Compound	Space group	Case	Functional	Softest optical mode frequency at q = 0 (negative if unstable) [1/cm]
TiPdAl5	P4/mmm	-	SevenNet-0 (machine-learned potential)	89.83
Sc3S2	R-3m	+2.25% shear strain between [11-20] and [0001]	PET-OMat-S (machine-learned potential)	126.3